{"compound": "CdI2-type SiS2", "method": "rVV10", "unit cell volume (Z = 1) [Å³]": 55.97}
{"compound": "EuLaCo2Ge4", "space_group": "No. 71", "method": "PBE+U", "unit cell volume (32 atoms) [Å³]": 610.6, "volume per atom [Å³]": 19.08}
{"compound": "PdNiInSb", "space_group": "No. 31", "method": "PET-OMat-S (machine-learned potential)", "unit cell volume (8 atoms) [Å³]": 149.3}
{"compound": "HfZrNb2O8", "space_group": "No. 89", "method": "DFT (PBE)", "unit cell volume [Å³]": 134.0, "number of formula units Z": 1}
{"compound": "Ti2NbCo", "space_group": "P4/mmm", "method": "DFT (PBEsol)", "unit cell volume (Z = 1) [Å³]": 58.78}
{"compound": "Co2Ni4Cu3Pt", "space_group": "No. 5", "method": "r2SCAN meta-GGA", "unit cell volume (Z = 2) [Å³]": 228.6}
{"compound": "BaTeBr6", "space_group": "No. 148", "method": "rev-vdW-DF2", "unit cell volume (hexagonal axes, Z = 3) [Å³]": 764.6}
{"compound": "RuIr3", "space_group": "P63/mmc", "method": "DFT (PBEsol)", "unit cell volume (8 atoms) [Å³]": 111.1}